First-principles data

[DFT-LDA] intermetallic FePt2Rh (I-4m2): element-resolved orbital moment for the most magnetic element = 0.065 μ_B